{"formula": "LaGeSi", "sg": "Imma", "xc": "r²SCAN", "volume [Å³ per atom]": 22.9}
{"formula": "Ba8As5F", "sg": "I-4", "case": "hole carriers", "xc": "HSE06 + spin-orbit coupling", "Seebeck coefficient at 300 K (doping 1e+18 per cm³) [μV/K]": 496, "Seebeck coefficient at 300 K (doping 1e+19 per cm³) [μV/K]": 301, "Seebeck coefficient at 300 K (doping 1e+20 per cm³) [μV/K]": 133, "Seebeck coefficient at 300 K (doping 1e+21 per cm³) [μV/K]": 39}